DFT results

r2SCAN, on the structure from HSE06, of the electrons alone, at long wavelengths run on rhombohedral barium thorium phosphide (BaThP2) (space group R-3m) finished: refractive index from the r2SCAN meta-GGA = 3.368, birefringence calculated with r²SCAN = 0.276